DFT results

| Crystal | Space group | Case | Theory | Result |
|---|---|---|---|---|
| Hf2TaMn9 | R-3m | - | DFT (r2SCAN) | energy above the convex hull 136 meV atom⁻¹; cohesive energy per atom 4.13 eV atom⁻¹; N(E_F) 0.71 per eV per atom; γ_bare 20.0 mJ/(mol K²); mass density 9.51 g/cm3; formation energy with SOC 0.017 eV atom⁻¹ |
| ReIr | P-6m2 | - | DFT (r2SCAN) | energy above the convex hull 107 meV atom⁻¹; cohesive energy per atom 7.54 eV atom⁻¹; N(E_F) 0.64 per eV per atom; γ_bare 3.00 mJ/(mol K²); mass density 21.92 g/cm3; formation energy with SOC -0.192 eV atom⁻¹ |
| ErRu2Sn | I4/mmm | - | PBEsol+DMFT | Sommerfeld coefficient γ 11.356 mJ/(mol K²) |
| lanthanum nickel antimonide LaNiSb₂ | P4/nmm | (110) plane strained biaxially by +1%, remaining dimensions unchanged | PBEsol+DMFT | Sommerfeld coefficient γ 7.056 mJ/(mol K²) |
| Ti₂CoPdCu₂Al₂ | P4̄m2 | - | DFT (r2SCAN) | energy above the convex hull 19 meV atom⁻¹; cohesive energy per atom 4.65 eV atom⁻¹; N(E_F) 0.44 per eV per atom; γ_bare 8.24 mJ/(mol K²); mass density 6.75 g/cm3 |
| Ir-Rh-Co-Ni compound IrRhCoNi | R3m | - | PBEsol+DMFT | Sommerfeld coefficient γ 35.500 mJ/(mol K²) |
| chromium hafnium sulfide CrHf₂S₄ | C2/m | - | DFT (r2SCAN) | energy above the convex hull 27 meV atom⁻¹; cohesive energy per atom 5.52 eV atom⁻¹; N(E_F) 0.30 per eV per atom; γ_bare 4.97 mJ/(mol K²); mass density 6.69 g/cm3; formation energy with SOC -1.516 eV atom⁻¹ |
| lithium titanium telluride LiTiTe₂ | P3̄m1 | - | DFT (r2SCAN) | energy above the convex hull 1 meV atom⁻¹; cohesive energy per atom 3.68 eV atom⁻¹; N(E_F) 0.30 per eV per atom; γ_bare 2.84 mJ/(mol K²); mass density 5.38 g/cm3; formation energy with SOC -0.976 eV atom⁻¹ |